DFT results

Cd1 Ga2 Se4 [C2] was studied in PET-OMat-S (machine-learned potential), where its unit cell volume (Z = 2) equals 379.7 Å³.
Within r²SCAN+D3(BJ), β-BiI is found to have a unit cell volume of 654.1 Å³ and a number of formula units Z of 8.
Al3 Si1 Sr1 [P4/mmm] was studied in r²SCAN, where its unit cell volume (10 atoms) equals 212.1 Å³.
corundum-type In2O3 was studied in PBEsol+D3, where its unit cell volume (hexagonal axes, Z = 6) equals 377.1 Å³ and its volume per atom equals 12.57 Å³.
Au2 Pd1 Sn3 [R-3c] was studied in PBEsol, where its unit cell volume (hexagonal axes) equals 770.4 Å³, its number of atoms in the cell equals 36 and its volume per atom equals 21.40 Å³.
Mg4 Se5 Zn1 [R3m] was studied in PET-OMat-S (machine-learned potential), where its unit cell volume (hexagonal axes, 30 atoms) equals 788.9 Å³.
Within PET-OMat-S+D3(BJ) (machine-learned potential), alpha-quartz GeO2 [P3_121] is found to have a unit cell volume of 123.3 Å³ and a number of atoms in the cell of 9.
face-centered cubic Pt was studied in EAM (force field), where its unit cell volume (4 atoms) equals 60.24 Å³ and its volume per atom equals 15.06 Å³.